Simulation summary

[r²SCAN] Sc2Ru5ZnSi2 (P4/mbm): quadrupole coupling size (Zn) = 3.28 MHz, highest NQR line (Zn) = 0.984 MHz, field gradient Vzz (Si) = 0.88 ×10²¹ V/m², field gradient's asymmetry (Si) = 0.23
[r²SCAN] CaCoCuGe2 (No. 119): quadrupole coupling size (Co) = 46.9 MHz, highest NQR line (Co) = 10.0 MHz, field gradient Vzz (Cu) = 0.61 ×10²¹ V/m², field gradient's asymmetry (Cu) = 0.59, quadrupole coupling size (Cu) = 3.25 MHz, highest NQR line (Cu) = 1.72 MHz
[r2SCAN+U] cobalt niobate (No. 136): quadrupole coupling size (Nb) = 20.1 MHz, highest NQR line (Nb) = 3.25 MHz
[r²SCAN] ScNbCoRu (No. 99): quadrupole coupling size (Nb) = 19.0 MHz, highest NQR line (Nb) = 3.16 MHz, field gradient Vzz (Co) = 0.86 ×10²¹ V/m², field gradient's asymmetry (Co) = 0.00, quadrupole coupling size (Co) = 8.77 MHz, highest NQR line (Co) = 1.88 MHz